We ran r2SCAN+rVV10 on orthorhombic Si2CN4 (100) with an orthorhombic TiSi (210) overlayer and found that its minimum atom–atom distance between film and substrate is 1.83 angstrom and its interface dipole potential step ΔV is -0.31 eV.
When fluorite-type PtIn2 (111) with a hexagonal NiSb (0001) overlayer is calculated with r2SCAN+rVV10, the minimum atom–atom distance between film and substrate is 2.53 angstrom and the V_CPD is 0.344 eV.
When Fm-3m Al(111) on P63mc MgTe(11-20) is calculated with r2SCAN+rVV10, the minimum atom–atom distance between film and substrate is 2.81 angstrom and the interface dipole potential step ΔV is -0.435 eV.
When cubic Rb3AuO (110) with an A15 Nb3Au (110) overlayer is calculated with r2SCAN+rVV10, the minimum atom–atom distance between film and substrate is 1.86 angstrom and the interface dipole potential step ΔV is 3.35 eV.
We ran r2SCAN+rVV10 on Fd-3m NdMg2(110) on Fd-3m La2Zr2O7(110) and found that its minimum atom–atom distance between film and substrate is 1.98 angstrom and its interface dipole potential step ΔV is 1.34 eV.
When hexagonal ZnO (10-10) with a tetragonal Ti2N (210) overlayer is calculated with r2SCAN+rVV10, the minimum atom–atom distance between film and substrate is 1.91 angstrom and the interface dipole potential step ΔV is -0.42 eV.
We ran r2SCAN+rVV10 on tetragonal CaO2 (001) with a cubic FeRh (100) overlayer and found that its minimum atom–atom distance between film and substrate is 1.84 angstrom and its interface dipole potential step ΔV is -1.64 eV.
When rhombohedral NaBiO3 (0001) with a tetragonal Pt3Ge (101) overlayer is calculated with r2SCAN+rVV10, the minimum atom–atom distance between film and substrate is 1.82 angstrom and the interface dipole potential step ΔV is 1.51 eV.
We ran r2SCAN+rVV10 on monoclinic TaSe3 (10-1) with a monoclinic Co2Al9 (101) overlayer and found that its minimum atom–atom distance between film and substrate is 2.30 angstrom and its V_CPD is -1.03 eV.
When B1 MgO (100) with a body-centered cubic Mo (100) overlayer, lattice match 2 is calculated with r2SCAN+rVV10, the minimum atom–atom distance between film and substrate is 2.32 angstrom and the interface dipole potential step ΔV is 2.70 eV.
When P63/mmc C(0001) on P312 SrGeTeO6(11-22) is calculated with r2SCAN+rVV10, the minimum atom–atom distance between film and substrate is 2.91 angstrom and the interface dipole potential step ΔV is -0.17 eV.
When orthorhombic PdS2 (001) with a B2 LiTl (100) overlayer is calculated with r2SCAN+rVV10, the minimum atom–atom distance between film and substrate is 2.33 angstrom and the interface dipole potential step ΔV is -1.99 eV.
We ran r2SCAN+rVV10 on Fm-3m HoN(100) on I-4 Cu2ZnSnS4(001) and found that its minimum atom–atom distance between film and substrate is 1.97 angstrom.
When orthorhombic Cs2Se3 (010) with a cubic Cu3NbSe4 (100) overlayer is calculated with r2SCAN+rVV10, the minimum atom–atom distance between film and substrate is 2.29 angstrom.
When P6/mmm BaAg5(11-21) on Pnnm FeP2(010) is calculated with r2SCAN+rVV10, the minimum atom–atom distance between film and substrate is 2.53 angstrom and the interface dipole potential step ΔV is -1.94 eV.
When chalcopyrite CuInTe2 (001) with a cubic ZnTe (100) overlayer, lattice match 2 is calculated with r2SCAN+rVV10, the d_min across the interface is 2.57 angstrom.
We ran r2SCAN+rVV10 on monoclinic VS4 (11-1) with a hexagonal TiB2 (10-11) overlayer and found that its minimum atom–atom distance between film and substrate is 1.83 angstrom and its interface dipole potential step ΔV is -0.22 eV.
When cubic antiperovskite Na3OCl (100) with an orthorhombic Cu3Sn (021) overlayer is calculated with r2SCAN+rVV10, the minimum atom–atom distance between film and substrate is 1.96 angstrom and the interface dipole potential step ΔV is 2.44 eV.
We ran r2SCAN+rVV10 on chalcopyrite CaGeN2 (100) with a cubic ScAl3 (100) overlayer and found that its minimum atom–atom distance between film and substrate is 1.83 angstrom and its interface dipole potential step ΔV is 0.34 eV.
We ran r2SCAN+rVV10 on orthorhombic Sb2S3 (100) with an orthorhombic Pd3B (001) overlayer and found that its minimum atom–atom distance between film and substrate is 1.86 angstrom and its interface dipole potential step ΔV is 0.27 eV.
When hexagonal AlN (0001)B with a hexagonal Tm (0001) overlayer, lattice match 2 is calculated with r2SCAN+rVV10, the minimum atom–atom distance between film and substrate is 2.40 angstrom and the interface dipole potential step ΔV is 1.07 eV.
We ran r2SCAN+rVV10 on Fm-3m ThGe(100) on Fm-3m PbS(100) and found that its minimum atom–atom distance between film and substrate is 2.80 angstrom.
We ran r2SCAN+rVV10 on orthorhombic SrCaSi (001) with a trigonal SiO2 (10-10) overlayer and found that its minimum atom–atom distance between film and substrate is 2.28 angstrom.
When Fm-3m Pd(100) on Fm-3m K2PtCl6(100), fit 4 is calculated with r2SCAN+rVV10, the minimum atom–atom distance between film and substrate is 2.47 angstrom and the interface dipole potential step ΔV is 0.653 eV.